Calculated properties

1. NbCuGa2 [P4/mmm]: r²SCAN elastic constant (C11) 252 GPa, elastic constant (C12) 96.5 GPa, elastic constant (C13) 101 GPa, elastic constant (C33) 264 GPa, elastic constant (C44) 86.2 GPa, elastic constant (C66) 99.6 GPa
2. Ga2AsSb [Pmn21], Si substituting for Ga (next to 1 As and 3 Sb), 1 in 16: r²SCAN (remark: doubtful) substitution energy 1.54 eV
3. K3PuF6 [P21/c]: r2SCAN+U mean Bader charge (K) 0.90 e, mean Bader charge (Pu) 2.27 e, mean Bader charge (F) -0.83 e
4. Co8Al [I4/mmm]: r²SCAN field gradient Vzz (Al) -0.09 ×10²¹ V/m², field gradient's asymmetry (Al) 0.00, quadrupole coupling size (Al) 0.313 MHz, highest NQR line (Al) 0.094 MHz
5. La$_{2}$NiMnO$_{6}$ [P2$_{1}$/c, monoclinic], (0 1 0) surface, terminated by 2 O, with La$_{2}$NiMnO$_{2}$ beneath: r2SCAN+U moment within spheres of topmost atoms (Ni) 1.61 μB, moment within spheres of topmost atoms (Mn) 2.61 μB
6. ordered CuGe$_{0.5}$Si$_{0.5}$As$_{2}$ [I-42m, tetragonal]: r2SCAN+SOC (remark: doubtful: it includes the strain energy of another functional's geometry) formation energy -0.06 eV per atom
7. BaAgBi$_{3}$ [Pmn2$_{1}$, orthorhombic]: r2SCAN+rVV10 reflectance (450 nm) 49 %, reflectance (550 nm) 52 %, reflectance (633 nm) 55 %, reflectance (650 nm) 55 %
8. Y$_{2}$FePt$_{3}$Si$_{4}$ [P-4m2, tetragonal]: r2SCAN+rVV10 density of states within about 0.2 eV of the Fermi level 0.349 states/eV per atom
9. Ba2Sn3O8 [C2/m], N on O's site, site 4i at 0.09 0 0.4: r2SCAN with HSE06 band edges zero phonon line (hole capture at charge -1) 2.02 eV, relaxation energy (hole capture at charge -1) 0.84 eV, mean phonon energy (hole capture at charge -1) 50 meV, lower bound on the Huang Rhys factor (hole capture at charge -1) 16.7, classical barrier to nonradiative capture (hole capture at charge -1) 0.41 eV, emission peak if radiative (hole capture at charge -1) 1.18 eV
10. In$_{2}$CrSe$_{4}$ [Imma, orthorhombic]: r2SCAN+rVV10 (remark: metallic, and in good metals electrons carry most of the heat) bulk over shear modulus 3.90, longitudinal sound speed 3.84 km/s, transverse sound speed 1.68 km/s, mean sound speed 1.89 km/s, Debye temperature 193 K, minimum lattice thermal conductivity 0.47 W/(m K)
11. PaPoO [P4/nmm, tetragonal]: r2SCAN+rVV10 magnetisation 0.17 T, spin polarisation at Fermi level 100 %
12. BaIr$_{2}$BP [I4mm, tetragonal]: r²SCAN absorption of a small sphere in water (400 to 700 nm) 15 μm²/μm³, absorption of a small sphere in water (700 to 1350 nm) 5.9 μm²/μm³
13. I-42d CuAlTe2(001) on P-4m2 CdZnTe2(001) [zincblende (100)]: r2SCAN+rVV10 work of separation 1.60 J/m², shortest distance across 2.60 Å, interface dipole 0.03 eV
14. HfTa$_{3}$C$_{4}$ [Pm-3m, cubic]: r²SCAN superconducting temperature at other mu star (0.10) 10 K, superconducting temperature at other mu star (0.16) 6.2 K
15. SrSe (100) (Fm-3m) on Ga$_{2}$O$_{3}$ (10-11) (R-3c): r2SCAN+rVV10 work of separation 1.37 J/m², shortest distance across 2.34 Å, interface dipole -1.79 eV
16. La2YPt2AgIn3 [Amm2]: r²SCAN states at Fermi level with spin-orbit coupling 0.46 per eV per atom
17. zinc blende CdSe: r2SCAN+rVV10 bulk modulus 54 GPa [lab value: CdSe (P63mc): bulk modulus 53 GPa]
18. TlMnIO6 [P312]: r2SCAN with spin–orbit coupling magnetic anisotropy constant 0.073 MJ/m³, magnetic anisotropy energy 0.063 meV per magnetic atom
19. Sr$_{2}$NiPt$_{3}$Al$_{4}$ [P-4m2, tetragonal], (0 0 1) surface, Sr-terminated, with Pt beneath: r²SCAN work function 2.08 eV
20. Bi2SeS2 [Immm]: r2SCAN with spin–orbit coupling (remark: The undoped crystal's own electrons and holes change the coefficient by 10 μV/K or more up to 10¹⁹ per cm³ at 600 K and up to 10²⁰ at 900 K, and the second set's often at heavier doping and lower temperature too. Those values, of which some even have their sign reversed, hang on the gap, and on giving electrons and holes the same relaxation time. r2SCAN usually makes a gap too narrow. HSE06 gives these bands a gap of 0.41 eV) undoped carriers of each sign (300 K) 1.9e+16 per cm³, undoped carriers of each sign (600 K) 1.9e+18 per cm³, undoped carriers of each sign (900 K) 1.3e+19 per cm³
21. CsBeF$_{3}$ [Pnma, orthorhombic], p-type conduction: r2SCAN with spin–orbit coupling (remark: The holes are so heavy that they may hop rather than move in bands, which the calculation assumes) Seebeck coefficient at 300 K (doping 1e+18 per cm³) 791 μV/K, Seebeck coefficient at 300 K (doping 1e+19 per cm³) 593 μV/K, Seebeck coefficient at 300 K (doping 1e+20 per cm³) 394 μV/K, Seebeck coefficient at 300 K (doping 1e+21 per cm³) 196 μV/K
22. Mg3RuIr2Sn3 [P-62m]: r²SCAN quadrupole coupling size (Ru) 103 MHz, highest NQR line (Ru) 31.0 MHz, field gradient Vzz (Sn) 13.8 ×10²¹ V/m², field gradient's asymmetry (Sn) 0.90
23. Cd$_{3}$SeS$_{2}$ [Fdd2, orthorhombic], (0 1 0) surface, Cd$_{2}$SeS-terminated, with Cd beneath, from the bulk band edges: r2SCAN+rVV10 surface electron affinity 4.90 eV
24. PtB [P-3m1, trigonal], (0001) surface, Pt-terminated, with B beneath: r²SCAN tensile surface stress averaged over directions -4.3 N/m